According to r2SCAN meta-GGA, Pd2AgAu (space group Imma, no. 74) has a worst-axis ρ0λ of 12.9 ×10⁻¹⁶ Ω m². According to r2SCAN meta-GGA, KV5Se8 (space group Cm, no. 8) (temperature: 300 K) has a median heat-carrier speed in the most thermally conductive direction of 1.7 km/s and a median τph (heat carriers, highest-κ direction) of 7.1 ps. According to r2SCAN meta-GGA, La2Au5Si3 (space group Ibam) has a DOS(EF) (with SOC) of 0.42 per eV per atom. According to r2SCAN+U, HoMn2O5 (space group Pbam, no. 55) has a mean atomic volume of 10.8 A^3/atom. At the PET-OMat-S (machine-learned potential) level, a neutral Ni vacancy defect (Vac_Ni) (next to 2 Ir, 2 Ni and 6 Si) in Ir3Ni5Si8 (space group Cm, no. 8) (32-atom cell, μi = μi(pure element)) shows an E_f of 2.19 eV. At the r2SCAN meta-GGA level, Zr2PdPt (space group Pmn21, no. 31) shows a DOS(EF) (with SOC) of 0.64 per eV per atom. At the r2SCAN+rVV10 with HSE06 band edges level, an O-for-As substitution (O_As) in Sr3SnAs4 (space group Pnma, no. 62) (4c site (0.18, 0.25, 0.79), most favorable growth conditions for this defect) shows a defect formation energy at the valence band maximum (q = +1) of 0.52 eV and a defect formation energy at the valence band maximum (q = -1) of 1.77 eV. At the r2SCAN+rVV10 level, La8Bi5Te (space group I-4, no. 82) (remark: metallic, and in good metals electrons carry most of the heat) shows a Debye temp. of 188 K and a minimum lattice thermal conductivity of 0.37 W m-1 K-1. According to r2SCAN meta-GGA, NaSr2AlP3 (space group C2/m, no. 12) has an a-axis electron effective mass of 0.24 m0 and a b-axis electron effective mass of 0.76 m0. According to r2SCAN+rVV10, K3NpS4 (space group P2/c) has a convex hull distance ΔE_hull of 44 meV per atom, a cohesive energy per atom of 4.06 eV atom⁻¹, a mass density of 3.58 g cm⁻³ and a formation enthalpy with spin-orbit coupling of -1.572 eV atom⁻¹. At the GGA-PBEsol level, Ba2SrCl6 (space group P-62m, no. 189) (using the Ba2SrBr6 cell parameters) shows a hole effective mass (harmonic mean over directions) of 1.427 m0, a c11 of 7.55 GPa, a c12 of 38.02 GPa, a c13 of 10.01 GPa and a c33 of 30.50 GPa. At the r2SCAN+rVV10 level, SnS2 (tin disulfide) (space group R-3m, no. 166) shows a calculated V(∂Eg^dir/∂V) of 2.21 eV and a bulk modulus (K) of 18.5 GPa. In experiments on SnS2 (berndtite, P-3m1), the bulk modulus is 29 GPa (single crystal, linear P-V fit to 5 GPa, static compression). According to r2SCAN+rVV10, Ga4SnSb2Se (space group I-42m, no. 121) has a calculated direct band gap of 0.35 eV. According to r2SCAN meta-GGA, Sr3Au4Zn2In2 (space group P-3m1, no. 164) has a calculated band gap with SOC of 0.00 eV. At the r2SCAN meta-GGA level, La2RuZn4 (space group P4/nmm, no. 129) shows a mean atomic volume of 19.9 A^3/atom. According to r2SCAN shifted to the HSE06 gap, RbCr2RhO8 (space group C2/m, no. 12) has a static refractive index n(0) of 2.33, an electronic dielectric constant of 5.41, a 589 nm refractive index of 2.67, a birefringence in the long-wavelength limit of 0.217, a Δn at 589 nm of 0.580 and a lowest photon energy with direct absorption coefficient α_dir ≥ 1 μm⁻¹ of 2.35 eV. According to r2SCAN meta-GGA, YMgRh4 (space group F-43m, no. 216) has an elastic shear modulus of 65.9 GPa, a Young's modulus E of 175 GPa, a negative ratio of transverse to axial strain of 0.33, a mass density of 8.67 g cm⁻³, a bulk modulus (K) of 167 GPa and a universal anisotropy of 0.35. At the r2SCAN+rVV10 level, NaPb2CeTe4 (space group P2/m) shows a Vzz(Na) of 0.08 ×10²¹ V/m², a η of the EFG at Na of 0.27, a modulus of the sodium nuclear quadrupole coupling e²Qq/h of 0.201 MHz and a highest Na NQR frequency of 0.102 MHz. At the HSE06 hybrid DFT level, F vacancy in KH4F5 (space group I41/a) (site 4b at 0 0.25 0.62) shows a (+/-) level relative to the valence band maximum of 7.08 eV and a (+/-) level's depth below the conduction band minimum of 2.87 eV. At the r2SCAN+rVV10 level, RbLiCl2 (space group Cmcm) shows an E_f of -2.21 eV atom⁻¹. According to r2SCAN+rVV10 with HSE06 band edges, BaTiSi3O9(11-20) with a trigonal GeO2(10-10) overlayer has a valence band lineup (GeO2 measured from BaTiSi3O9) of -0.52 eV and a conduction band lineup (GeO2 measured from BaTiSi3O9) of -0.16 eV. At the r2SCAN+D3(BJ) level, InGa7Se6S2 (space group P3m1, no. 156) (at 0.5 gigapascals) shows a lowest zone-centre optic mode frequency (negative when imaginary) of 14.03 cm⁻¹. According to r2SCAN meta-GGA, sodalite-type Li4Be3(AsO4)3Cl has a VB1–VB2 splitting of 0.00 eV. At the r2SCAN+rVV10 with HSE06 band edges level, TiAl(110) deposited on CuPN2(101) (remark: this method failed a lab check: a barrier's change between two metals on one substrate) shows a Schottky barrier Φn of 1.66 eV and a Schottky barrier Φp of 1.62 eV. At the r2SCAN with HSE06 band edges level, a N-for-O substitution (N_O) in RbTmO2 (space group R-3m, no. 166) (remark: 4f levels left out) shows a (0/-) level relative to the valence band maximum of 2.47 eV and a (0/-) level's depth below the conduction band minimum of 2.69 eV. According to r2SCAN meta-GGA, amorphous Ta18.5Ge7.2Nb2.1Ti2.1O70.1 (remark: a learned potential made the glass) has a static dielectric constant ε0 of 17.1. At the r2SCAN meta-GGA level, Sr2Pd2Sn3 (space group C2/m, no. 12) shows a second-order elastic constant C11 of 78.0 GPa, a second-order elastic constant C12 of 42.2 GPa, a second-order elastic constant C13 of 34.8 GPa, a second-order elastic constant C22 of 104 GPa, a second-order elastic constant C23 of 53.6 GPa and a second-order elastic constant C33 of 78.4 GPa. According to r2SCAN meta-GGA, Ca3AgO4 (space group Pm-3m) has a Vzz(Ag) of 0.00 ×10²¹ V/m², a Vzz(Ca) of -0.27 ×10²¹ V/m², a η of the EFG at Ca of 0.00, a modulus of the calcium nuclear quadrupole coupling e²Qq/h of 0.266 MHz and a highest Ca NQR frequency of 0.057 MHz. At the r2SCAN+rVV10 level, ZnMnAl4S8 (space group P-4, no. 81) shows a net spin moment of 0.00 μB per atom. At the HSE06 hybrid DFT level, monoclinic Li2SnO3 (space group C2/c) shows a mean atomic volume of 9.9 A^3/atom. At the r2SCAN meta-GGA level, ordered Ba0.5Ca0.5Ge2 (space group Immm, no. 71) shows a CIELAB lightness L* of 69, a CIE a* of 0.00, a CIELAB b* (+ yellow, − blue) of -7 and a CIE 1976 a,b chroma of 7. At the HSE06 hybrid DFT level, langasite-type La3Ga5HfO14 shows an electronic dielectric constant of 3.63, an optical index n of 1.90, a double refraction of 0.023, a reflectance in the transparent region below the gap of 0.097 and a high-frequency polarizability α∞ of 34.3 Å³ per formula unit.